compound; symmetry; case; functional; remark; average electron effective mass [m0]
LiV3Co4Sb4; I-42m; -; r²SCAN; -; 1.00
triclinic C₁₀H₁₀FeN₄O₁₀; P1̄; at 1.5 gigapascals; rVV10; doubtful: the gap is so narrow that the bands may be inverted; 5.01
rhombohedral BaLa₂SnO₆; R3; -; r2SCAN+D3(BJ); -; 0.53
triclinic C₆H₂₂N₄O₁₆P₄Zn₄; P1̄; -; r2SCAN+rVV10; -; 0.74
triclinic C₃₈H₃₂Cl₄Si₂; P1̄; -; r2SCAN+rVV10; -; 1.70
trigonal Cs₃Mg₂CdCl₉; P3̄m1; -; r2SCAN+rVV10; -; 0.40
rhombohedral Sc₃InO₆; R3̄; -; r²SCAN; -; 1.00
rhombohedral AgCN; R3m; biaxial ε_∥ = +0.5%, (112̄0) plane; mTASK; -; 0.72
tetragonal Ba₂AgSbO₆; I4/m; uniaxial [001] strain of -2.4%; HLE17; -; 3.49
Mg2TaN3; C2/c; -; GGA-PBEsol; -; 0.58
nadorite (PbSbO₂Cl); -; -; r²SCAN; -; 0.35
trigonal KMgInBr₆; P3̄1c; -; r2SCAN+rVV10; -; 0.85
tetragonal KCuGaBO₄; I4̄; -; r²SCAN; -; 0.39
olivine LiFeAsO4; Pnma; -; r2SCAN+U; -; 0.48
rhombohedral AlRhF₆; R3̄; -; r2SCAN+SOC; -; 4.67
triclinic Ag₂Cr₂O₇; P1̄; -; r²SCAN; -; 4.50
orthorhombic AuInTe₂; Pccm; -; r2SCAN+rVV10; -; 0.26
triclinic C₁₂H₁₀N₂S₆; P1̄; -; r2SCAN+rVV10; -; 11.00
trigonal CuMn₂O₆; P3̄1m; -; r2SCAN+U+rVV10; -; 2.90
orthorhombic ordered ZnS₀.₂₅Se₀.₅Te₀.₂₅; C222; -; GGA-PBEsol; -; 0.10
monoclinic ordered Ga₂Se₁.₅S₀.₅Te; Cm; -; LDA; -; 0.31
monoclinic Rb₂Tl₂PbBr₆; C2/m; -; r2SCAN+rVV10; -; 0.52
monoclinic BiScO₃; C2/m; -; r²SCAN; -; 0.98
triclinic C₁₉H₂₀INO₃; P1; -; r2SCAN+rVV10; -; 2.00
rhombohedral La₃AlO₆; R3̄; at 9 gigapascals; mBJ; doubtful; 8.36
rhombohedral NaHgN₃O₆; R3; -; rSCAN; -; 0.44
rhombohedral Ca₄N₂ClF; R3̄m; -; r²SCAN; -; 0.62
trigonal Sr₂ZnCoO₂Se₂; P3m1; -; r²SCAN; -; 5.90
monoclinic NaSrI₂Br; P2₁/m; -; r2SCAN+rVV10; -; 0.60
orthorhombic Bi₂SeS₂; Immm; -; r2SCAN+rVV10; -; 0.19
monoclinic K₃Pu(BO₃)₂; C2/m; -; r²SCAN; -; 4.50
triclinic Rb₃CaF₆; P1̄; -; r²SCAN; -; 13.00